First-principles data

compound  symmetry  functional  result
tetragonal ScNiPtZn  I-4m2  r2SCAN  (ρλ)_max (worst transport axis) 28.4 ×10⁻¹⁶ Ω m²
monoclinic Ti2Pd3  C2/m  r2SCAN  (ρλ)_max (worst transport axis) 19.2 ×10⁻¹⁶ Ω m²; current spin polarization -10 %
Sc2Pt3Ge2  Pbam  r2SCAN  (ρλ)_max (worst transport axis) 78.4 ×10⁻¹⁶ Ω m²
tetragonal Zr2NbIr  P4/mmm  r2SCAN  (ρλ)_max (worst transport axis) 7.75 ×10⁻¹⁶ Ω m²
Sc5Rh6Ga  Immm  r2SCAN  (ρλ)_max (worst transport axis) 30.5 ×10⁻¹⁶ Ω m²
rhombohedral ScZr2Ir4Zn  R-3m  r2SCAN  (ρλ)_max (worst transport axis) 16.4 ×10⁻¹⁶ Ω m²; current spin polarization 83 %
tetragonal Ba7Bi2SbO2  I4/mmm  r2SCAN+rVV10  (ρλ)_max (worst transport axis) 124 ×10⁻¹⁶ Ω m²
tetragonal Ta5W4Mo  P4/mmm  r2SCAN  (ρλ)_max (worst transport axis) 8.83 ×10⁻¹⁶ Ω m²
LaPtAl4  Cmcm  r2SCAN  (ρλ)_max (worst transport axis) 35.6 ×10⁻¹⁶ Ω m²
La6ZnGe  I4/mmm  r2SCAN  (ρλ)_max (worst transport axis) 39.5 ×10⁻¹⁶ Ω m²
YV2Co10  Immm  r2SCAN  (ρλ)_max (worst transport axis) 22.3 ×10⁻¹⁶ Ω m²; current spin polarization 24 %
CoPd2Se4  Imma  r2SCAN  (ρλ)_max (worst transport axis) 26.5 ×10⁻¹⁶ Ω m²
PtAg4Zn5  P4/mmm  r2SCAN  (ρλ)_max (worst transport axis) 10.2 ×10⁻¹⁶ Ω m²
monoclinic Ni5Rh5Ir2  C2/m  r2SCAN  (ρλ)_max (worst transport axis) 11.1 ×10⁻¹⁶ Ω m²; current spin polarization -30 %
B27-titanium monoboride  -  r2SCAN  (ρλ)_max (worst transport axis) 18.3 ×10⁻¹⁶ Ω m²
tetragonal ScPd7As2  I4/mmm  r2SCAN  (ρλ)_max (worst transport axis) 23.1 ×10⁻¹⁶ Ω m²
monoclinic CaMg3Pt2  C2/m  r2SCAN  (ρλ)_max (worst transport axis) 25.5 ×10⁻¹⁶ Ω m²
rhombohedral YPtAl4Ge2  R-3m  r2SCAN  (ρλ)_max (worst transport axis) 71.9 ×10⁻¹⁶ Ω m²
rhombohedral NbRuTe  R-3m  r2SCAN+rVV10  (ρλ)_max (worst transport axis) 140 ×10⁻¹⁶ Ω m²
orthorhombic Fe2PtCu  Pmmn  r2SCAN  (ρλ)_max (worst transport axis) 12.4 ×10⁻¹⁶ Ω m²; current spin polarization 67 %
tetragonal FeRh4Al3  P4/mmm  r2SCAN  (ρλ)_max (worst transport axis) 47.9 ×10⁻¹⁶ Ω m²
monoclinic Mo2FeNi6  C2/m  r2SCAN  (ρλ)_max (worst transport axis) 21.7 ×10⁻¹⁶ Ω m²
hexagonal CaAg3  P6_3/mmc  r2SCAN  (ρλ)_max (worst transport axis) 13.1 ×10⁻¹⁶ Ω m²
monoclinic Ca2Au2InGa3  Cm  r2SCAN  (ρλ)_max (worst transport axis) 26.6 ×10⁻¹⁶ Ω m²
orthorhombic Bi2CoPtO8  Cmmm  r2SCAN+U  (ρλ)_max (worst transport axis) 545 ×10⁻¹⁶ Ω m²
tetragonal Y3PdAl2  P4/mmm  r2SCAN  (ρλ)_max (worst transport axis) 29.3 ×10⁻¹⁶ Ω m²
hexagonal LaAlSi  P-6m2  r2SCAN  (ρλ)_max (worst transport axis) 49.5 ×10⁻¹⁶ Ω m²
Ta3RuRh2  P4/mmm  r2SCAN  (ρλ)_max (worst transport axis) 10.5 ×10⁻¹⁶ Ω m²
orthorhombic YFeGa2  Cmmm  r2SCAN  (ρλ)_max (worst transport axis) 100 ×10⁻¹⁶ Ω m²
monoclinic BaLa3Au4  Pm  r2SCAN  (ρλ)_max (worst transport axis) 23.5 ×10⁻¹⁶ Ω m²
tetragonal La2RuPd3Ge4  P-4m2  r2SCAN  (ρλ)_max (worst transport axis) 99.9 ×10⁻¹⁶ Ω m²
orthorhombic Cr3Pt5  Cmmm  r2SCAN  (ρλ)_max (worst transport axis) 10.4 ×10⁻¹⁶ Ω m²; current spin polarization -1 %